Calculated properties

crystal & space group & method & Tc (aniso. Eliashberg) [K] \\
\hline
Li10BaMg2 & Fmmm & anisotropic Eliashberg theory in PBEsol & 0.3 \\